| Compound | Symmetry | Functional | Real permittivity ε′ at 633 nm | Im(ε) at 633 nm |
|---|---|---|---|---|
| Ag1 Ga1 La1 Mg1 | F-43m | r2SCAN meta-GGA | -8.6 | 22 |
| Ca4 F2 Sb3 Sr2 | I4/mmm | r2SCAN+rVV10 | 6.5 | 1.2 |